Calculated properties

When In2Te in P4/nmm (wavelength: 800, thickness: 10) is calculated with PBEsol, for the best-conducting or the mean polarisation, the lowest plasmon energy for the most conductive or the average polarisation is 12.46 eV.
We ran r²SCAN, for the best-conducting or the mean polarisation on Cu4GaZn3 in Im-3m and found that its lowest plasmon energy for the most conductive or the average polarisation is 14.13 eV.
When BrCoSe in Pmmn is calculated with r²SCAN+rVV10, for the best-conducting or the mean polarisation, the lowest plasmon energy for the most conductive or the average polarisation is 22.09 eV.
We ran PBEsol, for the best-conducting or the mean polarisation on BaPbTl in P3m1 (wavelength: 800, thickness: 10) and found that its lowest plasmon energy for the most conductive or the average polarisation is 8.89 eV and its photon energy at which the interband ε2 reaches 1 for the best-conducting or the mean polarization is 0.50 eV.
When B2 CaTl is calculated with r²SCAN, for the best-conducting or the mean polarisation, the lowest plasmon energy for the most conductive or the average polarisation is 10.53 eV.
When Sb2TeY in P4/nmm is calculated with r²SCAN+rVV10, for the best-conducting or the mean polarisation, the lowest plasmon energy for the most conductive or the average polarisation is 16.25 eV.
When BaCa3Pd in Pm-3m is calculated with r²SCAN, for the best-conducting or the mean polarisation, the lowest plasmon energy for the most conductive or the average polarisation is 4.43 eV.
When GeLiSb in F-43m is calculated with r²SCAN, for the best-conducting or the mean polarisation, the lowest plasmon energy for the most conductive or the average polarisation is 5.01 eV.
We ran PBEsol, for the best-conducting or the mean polarisation on IrLiSn2 in Fm-3m (wavelength: 633, thickness: 10) and found that its lowest plasmon energy for the most conductive or the average polarisation is 15.90 eV.
We ran r²SCAN, for the best-conducting or the mean polarisation on BIrSr in P-6m2 (remark: above a zero of ε1 at 0.30 eV that is too damped to count) and found that its lowest plasmon energy for the most conductive or the average polarisation is 8.33 eV.
We ran r²SCAN, for the best-conducting or the mean polarisation on Cu3Se2 in P-421m (remark: above a zero of ε1 at 0.50 eV that is too damped to count) and found that its lowest plasmon energy for the most conductive or the average polarisation is 17.67 eV.
When CNNb2 in R-3m is calculated with r²SCAN, for the best-conducting or the mean polarisation (remark: above a zero of ε1 at 3.17 eV that is too damped to count), the lowest plasmon energy for the most conductive or the average polarisation is 18.10 eV.
When AsCaRh in Pnma is calculated with r²SCAN, for the best-conducting or the mean polarisation, the lowest plasmon energy for the most conductive or the average polarisation is 15.13 eV.
We ran r²SCAN+rVV10, for the best-conducting or the mean polarisation on BaHg2Na5 in P4/mmm and found that its lowest plasmon energy for the most conductive or the average polarisation is 6.62 eV.
When AcLiSb2Se in Cm (wavelength: 1064, thickness: 10) is calculated with r²SCAN+rVV10, for the best-conducting or the mean polarisation (remark: above a zero of ε1 at 2.98 eV that is too damped to count), the lowest plasmon energy for the most conductive or the average polarisation is 12.66 eV.
When BaCuGa3 in I4mm is calculated with r²SCAN+rVV10, for the best-conducting or the mean polarisation, the lowest plasmon energy for the most conductive or the average polarisation is 11.96 eV.